Calculated properties

Crystal & Space group & Theory & Remark & Result \\
\hline
Ca2MgCu2 & C2/c & r²SCAN+rVV10 & - & net magnetic moment 0.00 μB/formula unit \\
Y2Ni2O5 & P2/m & r²SCAN+U & - & net magnetic moment per formula unit 0.00 μB \\
Fe6Ge5 & C2/m & DFT-r2SCAN & - & total magnetic moment 12.62 μB per formula unit \\
InGa2N3 & Cmc21 & DFT-r2SCAN & - & net magnetic moment per formula unit 0.00 μB \\
CoPd & Cmmm & PW91 & - & magnetic moment 2.16 μB/formula unit \\
CrCoCuSn & P4/nmm & DFT-r2SCAN & another spin order may be lower & total magnetic moment 4.31 μB/formula unit \\
Nb3SiN & Cmcm & DFT-r2SCAN & - & net moment per formula unit 0.00 μB \\
NiMnF6 & C2/m & r²SCAN+U & - & net moment 5.00 μB/formula unit \\
Sr2TiGe2O8 & P4bm & DFT-r2SCAN & - & net magnetic moment 0.00 μB per formula unit \\
SrCa2Br2F4 & I4/mmm & DFT-r2SCAN & - & total magnetic moment 0.00 μB per formula unit \\
Dy3(SeO3)4F & P63mc & DFT-r2SCAN & 4f moments left out & total spin moment 0.00 μB/formula unit \\
Mn2Fe5Al & R-3m & DFT-r2SCAN & - & total spin moment 19.51 μB/formula unit \\